Computed values

compound & space group & theory & unit cell volume [Å³] & number of formula units Z & volume per atom [Å³] \\
\hline
CdHgSe₂ & P3m1 & PBE+D3 & 117.1 & 1 & 29.27 \\